At the r2SCAN meta-GGA level, Ga2SeS2 (Cc) shows a bulk elastic modulus of 37 GPa.
According to r2SCAN meta-GGA, La2RhZn (P21/m) has an imaginary part of the interband dielectric function at 3 eV of 14 and an imaginary part of the interband dielectric function at 5 eV of 6.5.